{"formula": "BePdSe2", "sg": "P42/mmc", "xc": "r2SCAN", "cell volume V [Å³]": 155.5, "number of atoms in the cell": 8}